Pd4Sn (Fdd2) by r²SCAN -> intensity reflection coefficient at 450 nm 53 %, intensity reflection coefficient at 550 nm 58 %, intensity reflection coefficient at 633 nm 60 %, intensity reflection coefficient at 650 nm 60 %
Rb2NaCeBr6 (P21/c) by r2SCAN+U -> atomic volume 36.4 Å^3/atom
C17H16N2 (P-1) by r2SCAN+rVV10 -> energy above hull (E_hull) 181 meV per atom, E_coh 5.08 eV atom⁻¹, density ρ 1.30 g/cc
Cs3GdF6 (I4/m) by r²SCAN -> opposite-spin valence band edge below the VBM 0.79 eV, width of the fully spin-polarized energy window above the CBM 0.05 eV
Hf8Si (I4/mmm) by r²SCAN -> abs. cross section per particle volume (small sphere in water, 400–700 nm) 16 μm²/μm³, abs. cross section per particle volume (small sphere in water, 700–1350 nm) 4.4 μm²/μm³
Ti2VN3 (P63/mmc) by r²SCAN -> atomic volume 9.2 Å^3/atom
Cu2HgTiTe4 (I-42m) by GGA-PBEsol -> lowest zone-center optical phonon frequency (negative if imaginary) 33.73 cm⁻¹
Nb4CuSi (P4/mcc), (1 0 0) face, Cu termination above Nb and, on the other side, Nb termination above Nb and Si by r²SCAN -> average surface energy 2.47 J/m^2, half the trace of the mean surface stress tensor (tensile positive) 3.8 N/m
Sc2GeSe4 (C2/m) by GGA-PBEsol -> transverse elastic wave velocity in the polycrystal 2.416 km/s, elastic-constant Debye temperature TD 278.9 K
AgTeSe (R3m) by r2SCAN+rVV10 -> unscreened Drude plasma energy 4.57 eV, energy of the lowest plasmon mode 15.08 eV, fraction of incident sunlight absorbed by an opaque specimen 51 %, energy width ΔE of the hyperbolic window 0.00 eV, mean imaginary part of the interband dielectric function from 800 to 2500 nm 8.2
1L MoTe2 with an a-MgO overlayer by dielectric-dependent PBE0 (remark: a learned potential made the glass; this method failed its lab check) -> calculated band-gap energy of the gate insulator 5.660 eV
Ta2Al3Co3 (C222) by r²SCAN (remark: doubtful: the cell and its end members may not have kept one structure) -> mixing enthalpy with respect to I4/mmm TaAl3 and I4/mmm TaCo3 109.4 meV per atom
Bi in place of Ge or Si at the interface of Si0.5Ge0.5 on Si(001), 1.69×10¹⁴ per cm² by r²SCAN (remark: the alloy is an ordered stand-in) -> total energy with the impurity replacing Si in the interior of Si minus that with it at the main interface site 0.01 eV, energy at the substitutional site in the sixth Si atomic layer relative to the main interface site 0.01 eV, energy difference ΔE (substitutional site in the 3rd Si atomic plane minus main interfacial site) 0.00 eV, energy change on moving the impurity from the main interface site to a substitutional site in the first silicon atomic layer 0.01 eV, energy on the Ge site in the first atomic layer of Si0.5Ge0.5 relative to the main interface site 0.02 eV, energy for Ge-site substitution in the second Si0.5Ge0.5 atomic layer with respect to the main interfacial site 0.00 eV
C6H4Ag2N2O5 (P21/c), O vacancy, site 4e at 0.18 0.52 0.25, in equilibrium with the phases into which the crystal would decompose by r2SCAN+rVV10 with HSE06 band edges (remark: further charges may be stable) -> E_form (EF at midgap) 1.47 eV
Na2LaYSe4 (P2/m) by r²SCAN -> harmonic mean of the directional hole effective masses 0.676 m_0
Y5Ge3 (P63/mcm), (10-11) face, half a layer of Y termination above Ge by r²SCAN -> workfunction 3.01 eV
BaAgCuS2 (Cmme) by r2SCAN + spin-orbit coupling -> VB spin splitting 0.00 meV, valence-band spin-splitting strength αv 0.00 eV Å, conduction-band spin splitting Δc 0.00 meV, spin-splitting coefficient αCB 0.00 eV Å
NbMnRuGa (F-43m) by r²SCAN -> elastic modulus c11 211 GPa, elastic modulus c12 159 GPa, elastic modulus c44 107 GPa
SrScNi10 (Pmmm) by r2SCAN + spin-orbit coupling -> m_orb(Sc) for M ∥ b -0.003 Bohr magnetons
AgCdAsS4 (I-4), on the lattice of AgZnAsS4 by GGA-PBEsol -> lowest zone-center optical phonon frequency (negative if imaginary) 51.54 cm⁻¹, average electronic part of the relative permittivity 9.094, static refractive index n(0) averaged over directions 3.016
Cd2OSe (I-42d), Se self-interstitial by r2SCAN with HSE06 band edges (remark: further charges may be stable) -> (+4/+2) level relative to the valence band maximum 0.02 eV, (+4/+2) level's depth below the conduction band minimum 0.81 eV, (+2/0) level relative to the valence band maximum 0.66 eV, (+2/0) level's depth below the conduction band minimum 0.17 eV
C8H20N14Ni (P-1) by r2SCAN+rVV10 shifted to the HSE06 gap -> index of refraction at 589 nm along a principal axis tilted 60° from a 1.64, n at 589 nm along the indicatrix axis 27° from the crystallographic c axis 1.80, index of refraction at 589 nm along a principal axis tilted 33° from a 2.13
C4H16Fe3N4Se4 (C2/c) by r2SCAN+rVV10 -> energy above hull (E_hull) 52 meV per atom, E_coh 3.92 eV atom⁻¹, density ρ 3.03 g/cc
NaCePuCl6 (P42nm) by r2SCAN+U -> energy above hull (E_hull) 58 meV per atom, density ρ 3.66 g/cc